When V4C3 [#65] is calculated with DFT (PBEsol), the volume of the unit cell (14 atoms) is 135.5 Å³.

When GaBAs2 [#160] is calculated with hybrid DFT (HSE06), the volume of the conventional unit cell (hexagonal axes) is 216.6 Å³ and the number of formula units Z is 3.